With r2SCAN, we obtain for K2Au intermetallic (P6/mmm, #191) (at the lattice parameters of K2Cu) a C44 of 1.00 GPa.